DFT results

- Pt₂AgO₄ (#166): r2SCAN+rVV10 heat of formation -0.4 eV atom⁻¹
- TiRb₂Br₄I₂ (#12): PBEsol heat of formation -1.5 eV atom⁻¹
- Ir₂Si₃ (#11): r2SCAN heat of formation -0.6 eV atom⁻¹
- Ga₄Sb₂O₉ (#55): r2SCAN heat of formation -1.9 eV atom⁻¹
- VCs₆F₁₂ (#148): r2SCAN heat of formation -2.8 eV atom⁻¹
- La2ScCu (P4mm): r2SCAN heat of formation 0.0 eV atom⁻¹
- Cd₃S₂Se (#160): MACE-MPA-0 (machine-learned potential) heat of formation -0.6 eV atom⁻¹
- Zn2Co3O8 (P63mc): r2SCAN+U heat of formation -1.2 eV atom⁻¹
- RuNbCrSe₆ (#7): r2SCAN+rVV10 heat of formation -0.7 eV atom⁻¹
- Cu₃Co₄Hf₄Mg₃Sb₇ (#44): r2SCAN heat of formation -0.5 eV atom⁻¹
- Ir₆CrTa (#123): MACE-MPA-0 (machine-learned potential) heat of formation -0.4 eV atom⁻¹
- magnetoplumbite-type Fe₁₂BaO₁₉: r2SCAN+rVV10 heat of formation -1.8 eV atom⁻¹